{"formula": "tetragonal YNiAl5", "sg": "P4/mmm", "xc": "DFT (PBEsol)", "C33 [GPa]": 213.1, "C44 [GPa]": 57.42, "Poisson's ratio (Voigt–Reuss–Hill average)": 0.206, "polycrystalline longitudinal elastic wave velocity v_l [km s⁻¹]": 6.955, "aggregate shear-wave velocity V_S [km s⁻¹]": 4.233, "Debye temperature derived from elastic moduli [K]": 541.8}
{"formula": "monoclinic SbPO4 (antimony(III) phosphate)", "sg": "P21/m", "case": "(001) surface, terminated by Sb over 2 O", "xc": "r2SCAN+rVV10", "Sb surface-atom displacement along the outward normal, referenced to the slab center [Å]": -0.04}
{"formula": "monoclinic Au8Ag3", "sg": "C2/m", "xc": "DFT (PBEsol)", "B_0 [GPa]": 159}
{"formula": "orthorhombic Y3MgRhIr2Zn2", "sg": "Amm2", "xc": "r2SCAN meta-GGA", "ratio of absorption cross-section to particle volume for a small sphere suspended in water at wavelengths of 400 to 700 nm [μm²/μm³]": 14, "ratio of absorption cross-section to particle volume for a small sphere suspended in water at wavelengths of 700 to 1350 nm [μm²/μm³]": 4.3}
{"formula": "Pd3Ge", "sg": "Cmcm", "xc": "r2SCAN meta-GGA", "hyperbolic bandwidth [eV]": 0.00, "⟨ε_2^inter⟩ (800–2500 nm)": 31}
{"formula": "rhombohedral TiSn2S3Se3", "sg": "R3", "case": "+2% uniaxial strain along [11-20]", "xc": "r2SCAN+D3(BJ)", "average volume per atom [Å^3/atom]": 23.9}
{"formula": "Na7Fe3O8", "sg": "P-1", "xc": "r2SCAN+U", "pressure derivative of the band gap [meV/GPa]": 32.6, "theoretical slope of E_g versus the natural logarithm of volume [eV]": -1.90, "theoretical dE_g^dir/d ln V [eV]": -1.90, "slope of ln(magnetic moment) vs. ln(volume)": 0.03, "bulk modulus (K) [GPa]": 58.0}
{"formula": "Zr2Nb4FeAs2", "sg": "Amm2", "xc": "r2SCAN meta-GGA", "density of states within about 0.2 eV of the Fermi energy [states/eV per atom]": 0.442}
{"formula": "trigonal HgZnNiF6", "sg": "P-31c", "xc": "r2SCAN+U", "V_zz(F) [×10²¹ V/m²]": -8.40, "η_Q(F)": 0.56}
{"formula": "tetragonal NbPt2Al", "sg": "P4/mmm", "xc": "HSE06 hybrid DFT", "lowest Γ-point phonon frequency excluding acoustic modes (imaginary reported as negative) [cm-1]": 85.45}
{"formula": "orthorhombic Nb2PdAu", "sg": "Cmmm", "xc": "r2SCAN meta-GGA", "density of states at the Fermi energy including spin-orbit interaction [per eV per atom]": 0.56}
{"formula": "monoclinic CdZn2Te3", "sg": "Cc", "case": "holes", "xc": "r2SCAN+SOC", "absolute Seebeck coefficient S(T = 300 K) at doping level N = 1e+18 cm⁻³ [μV/K]": 462, "absolute Seebeck coefficient S(T = 300 K) at doping level N = 1e+19 cm⁻³ [μV/K]": 268, "absolute Seebeck coefficient S(T = 300 K) at doping level N = 1e+20 cm⁻³ [μV/K]": 103, "absolute Seebeck coefficient S(T = 300 K) at doping level N = 1e+21 cm⁻³ [μV/K]": 30}
{"formula": "monoclinic RuSbS", "sg": "P21/c", "xc": "HSE06 hybrid DFT", "theoretical E_g [eV]": 1.54}
{"formula": "tetragonal MoRh8", "sg": "I4/mmm", "xc": "r2SCAN meta-GGA", "remark": "metallic, and in good metals electrons carry most of the heat", "Pugh's ductility index (B/G)": 1.76, "longitudinal elastic wave velocity (v_l) [km s⁻¹]": 6.38, "transverse elastic wave velocity v_t [km s⁻¹]": 3.63, "average sound speed v_avg [km s⁻¹]": 4.04, "T_D [K]": 500, "minimum lattice thermal conductivity [W m⁻¹ K⁻¹]": 1.3}
{"formula": "rhombohedral RbK2UBr6", "sg": "R3", "xc": "r2SCAN+U", "electron density-of-states effective mass [m₀]": 5.3, "effective density of states in the conduction band at 300 K [cm⁻³]": 3.1e+20, "separation between the lowest conduction band and the next one of the same spin [eV]": 0.02, "energy separation to the opposite-spin conduction band minimum [eV]": 0.12, "hole DOS mass m_dh [m₀]": 36, "effective DOS N_v (T = 300 K) [cm⁻³]": 5.3e+21}
{"formula": "RbReO4", "sg": "I41/a", "xc": "r2SCAN meta-GGA", "Pugh's ductility index (B/G)": 2.11, "longitudinal elastic wave velocity (v_l) [km s⁻¹]": 2.72, "transverse elastic wave velocity v_t [km s⁻¹]": 1.47, "average sound speed v_avg [km s⁻¹]": 1.64, "T_D [K]": 183, "minimum lattice thermal conductivity [W m⁻¹ K⁻¹]": 0.45}